| compound | symmetry | theory | result |
|---|---|---|---|
| LiZrRuSn | F-43m | isotropic Eliashberg theory in PBEsol | superconducting T$_{c}$ within the isotropic approximation to Eliashberg theory 7.0 K |
| TaZrC2 | P4/mmm | WC | average volume per atom 11.8 Å³ per atom |
| Mo$_{3}$Fe$_{2}$GeN | Fd$\bar{3}$m, cubic | DFT-LDA | average volume per atom 11.7 Å³ per atom |
| AcRuGe$_{2}$ | Cmcm, orthorhombic | r2SCAN meta-GGA | net spin moment 0.00 Bohr magnetons per atom |